Calculated properties

When SrZrSi3O9 (space group P-6c2) is calculated with DFT (r2SCAN), the bulk modulus is 111 GPa.
We ran DFT (r2SCAN) on MoPt2-type Pt2W and found that its mean phonon frequency (W) is 132 cm-1 and its mean phonon frequency (Pt) is 134 cm-1.
When Li substituting for Cd in AsCdPSi (space group No. 9) is calculated with hybrid DFT (HSE06), the transition level above valence band (0/-1) is 0.02 eV and the transition level below conduction band (0/-1) is 1.79 eV.
We ran hybrid DFT (HSE06) on BMgNi3 (space group No. 221) and found that its calculated band gap is 0.00 eV.
We ran HSE06 + SOC on an In0.25Ga0.75As/AlP heterostructure, strained to GaAs (001) and found that its electron barrier from the first layer into the second is -0.072 eV, its hole barrier from the first layer into the second is 1.008 eV, its calculated first layer's gap is 0.950 eV and its calculated second layer's gap is 1.886 eV.
When LaCoIn4 (space group Cmcm) is calculated with SG4, the volume is 22.2 Å³/atom.
When NO2YZr (space group No. 33) is calculated with DFT (r2SCAN), the volume is 13.1 Å³/atom.
We ran DFT (r2SCAN) on N6Np2PuU3 (space group No. 12) and found that its electrons per atom (filled shells, U 6d) is 2.0, its band centre from the Fermi level (filled shells, U 6d) is -3.26 eV, its electrons per atom (filled shells, U 5f) is 2.7, its band centre from the Fermi level (filled shells, U 5f) is -1.26 eV, its electrons per atom (filled shells, Np 6d) is 1.8 and its band centre from the Fermi level (filled shells, Np 6d) is -2.78 eV.
We ran r2SCAN with HSE06 band edges on Ge vacancy in ZnGa2GeN4 (space group I-42m) (remark: further charges may be stable) and found that its transition level above valence band (+1/0) is 1.70 eV, its transition level below conduction band (+1/0) is 1.29 eV, its transition level above valence band (0/-1) is 2.03 eV, its transition level below conduction band (0/-1) is 0.96 eV, its transition level above valence band (-1/-2) is 2.49 eV and its transition level below conduction band (-1/-2) is 0.50 eV.
We ran DFT (r2SCAN) on Ag2Al2MgSr (space group No. 164) and found that its shear modulus is 33.4 GPa, its Young's modulus is 83.6 GPa, its Poisson ratio is 0.25, its density is 4.70 g/cm³, its hydrostatic bulk modulus is 54.5 GPa and its universal anisotropy index is 0.58.
When CaO6U2 (space group No. 71) is calculated with r2SCAN+U, the distance to the next valence band of its spin is 0.00 eV.
We ran r2SCAN+rVV10 on N substituting for O (site 7 of 7) in CsHS2O7 (space group P-1) (1 in 28) and found that its net spin moment of the cell is 1 μB and its largest spin moment on one atom is 0.537 μB.
We ran r2SCAN+rVV10 on non-crystalline SiTeS (atomic ratio Si:Te:S = 25:50:25) (remark: a learned potential made the glass; its conductivities tend to be high) and found that its Cahill-Pohl minimum thermal conductivity at 300 K is 0.24 W/(m K), its Cahill-Pohl minimum thermal conductivity at high temperature is 0.25 W/(m K), its longitudinal speed of sound is 2.21 km/s and its transverse speed of sound is 1.20 km/s.
We ran DFT (r2SCAN) on BIn2Sc6 (space group No. 225) and found that its interband ε2 (0.5 eV) is 38, its interband ε2 (0.75 eV) is 19, its interband ε2 (1 eV) is 28, its interband ε2 (1.25 eV) is 28, its interband ε2 (1.5 eV) is 25 and its interband ε2 (2 eV) is 14.
When Ba2NpS5Zn (space group No. 36) is calculated with hybrid DFT (HSE06), the calculated band gap is 2.33 eV.
When Bi12O20Si (space group No. 197) is calculated with DFT (r2SCAN), the mean Bader basin volume (Bi) is 19.7 Å³, the mean Bader basin volume (Si) is 2.9 Å³ and the mean Bader basin volume (O) is 14.2 Å³.
We ran r2SCAN+U on Ag4F8Fe (space group No. 12) (remark: has imaginary modes; without LO-TO splitting) and found that its highest zone-center phonon is 485 cm-1.
We ran DFT (r2SCAN) on Na2NpO6V (space group No. 12) and found that its energy above hull is 114 meV/atom, its cohesive energy is 5.45 eV/atom, its density is 5.94 g/cm³ and its formation energy with spin-orbit coupling is -2.659 eV/atom.
When In3GaP4 (space group P-43m) is calculated with HSE06 + SOC, the undoped carriers of each sign (900 K) is 1.5e+15 per cm³.
When La6InPb2 (space group P-62m) is calculated with vdW-DF3-opt1 (remark: doubtful: it includes the strain energy of another functional's geometry), the formation energy is -0.45 eV/atom.
We ran hybrid DFT (HSE06) on BeLi2S4Si (space group No. 7) (temperature: 300) and found that its lattice thermal conductivity along c at 300 K by the Boltzmann equation in HSE06 is 13.83 W/(m K).
We ran DFT (r2SCAN) on AuCa2Pd (space group No. 11) and found that its states at the Fermi level is 0.35 per eV per atom.
We ran DFT (r2SCAN) on the random-alloy phase of La0.875Y0.125ScO3 (space group No. 62) and found that its formation energy is -3.83 eV/atom.
When Cu5O8Zn (space group No. 216) is calculated with DFT (r2SCAN), the energy above hull is 21 meV/atom, the cohesive energy is 3.90 eV/atom and the density is 6.06 g/cm³.